Computed values

| Formula | Symmetry | Theory | Density of electronic states at εF [per eV per atom] |
|---|---|---|---|
| Sc2Ta4Sn3C3 | C2/c | r2SCAN | 0.41 |
| CuTc2U | #123 | r2SCAN | 0.79 |